PBEsol predicts that PdIrCa2N2 (Pmmm) has a unit cell volume (Z = 1) of 97.64 Å³. PBE gives Cs2SeBr6 (cesium hexabromoselenate) (Fm-3m) a unit cell volume of 1269 Å³, a number of formula units Z of 4 and a volume per atom of 35.25 Å³. LDA predicts that ZrTiMo2S8 (Cm) has a unit cell volume of 422.1 Å³ and a number of formula units Z of 2. r2SCAN+U+rVV10 gives TiO4S (P21/c) a unit cell volume of 294.5 Å³ and a number of atoms in the cell of 24. r2SCAN+rVV10 gives PaY2Rb3Te6 (C2/m) a unit cell volume (Z = 2) of 892.1 Å³. PET-OMat-S (machine-learned potential) gives AgInS2 (AIS) (C2/m) a unit cell volume of 162.8 Å³ and a number of formula units Z of 2. PBEsol gives Sr2La2Ag2Se3S3 (Cm) a unit cell volume of 611.1 Å³ and a number of atoms in the cell of 24. r2SCAN+rVV10 gives AgTeBr (P41) a unit cell volume (12 atoms) of 368.9 Å³. r2SCAN predicts that Li2Ca2(CO3)3 (C2) has a unit cell volume of 358.7 Å³, a number of formula units Z of 2 and a volume per atom of 11.21 Å³. rMS-RPBEl gives Sn3Te (P4/mmm) a unit cell volume (Z = 1) of 119.7 Å³. r2SCAN+rVV10 gives PtSbS (P213) a unit cell volume of 240.2 Å³, a number of atoms in the cell of 12 and a volume per atom of 20.02 Å³. LC-ωPBE predicts that LaIn4AgS8 (R3m) has a unit cell volume (hexagonal axes) of 985.4 Å³ and a number of formula units Z of 3. optB86b-vdW gives ZrCl3 (P63/mcm) a unit cell volume of 209.9 Å³ and a number of formula units Z of 2. PBE predicts that Li8TeO3 (Pm-3m) has a unit cell volume of 144.1 Å³, a number of formula units Z of 1 and a volume per atom of 12.01 Å³. PBEsol gives GaInTe3 (R32) a unit cell volume (hexagonal axes, Z = 6) of 886.9 Å³ and a volume per atom of 29.56 Å³. r2SCAN+D3(BJ) gives delta-molybdenum mononitride (P63mc) a unit cell volume (16 atoms) of 159.7 Å³.